When Mo3VSe8 [P-6m2] is calculated with r2SCAN+D3(BJ), the total magnetic moment per formula unit is 0.99 μB.

We ran r2SCAN+rVV10 on Nd14Bi6O15 [Immm] (remark: 4f moments left out) and found that its total magnetic moment per formula unit is 0.00 μB.

We ran DFT-r2SCAN on Ba3Pt5Ga6 [P-62m] and found that its total magnetic moment per formula unit is 0.00 μB.

We ran DFT-PBEsol on La2Y [Cmcm] and found that its total magnetic moment per formula unit is 0.00 μB.

When Ga9Sb7H2Te2 [Amm2] is calculated with r2SCAN+D4, the total magnetic moment per formula unit is 0.00 μB.

When AgIr(PO4)2 [C2/m] is calculated with DFT-r2SCAN, the total magnetic moment per formula unit is 0.00 μB.

When δ-NbN is calculated with DFT-r2SCAN, the total magnetic moment per formula unit is 0.00 μB.

We ran LAK on ZrVH4 [R-3m] (remark: doubtful; another spin order may be lower) and found that its total magnetic moment per formula unit is 1.86 μB.

We ran vdW-DF3-opt2 on YOCl [R-3m] and found that its total magnetic moment per formula unit is 0.00 μB.

We ran r2SCAN+rVV10 on CsTc3Te3 [P63/m] (remark: the magnetic order is undecided) and found that its total magnetic moment per formula unit is 0.00 μB.

When InTaN [I4/mmm] is calculated with DFT-r2SCAN, the total magnetic moment per formula unit is 0.00 μB.

When Cu2Ga2Te3Se [C2] is calculated with HSE06+D3, the total magnetic moment per formula unit is 0.00 μB.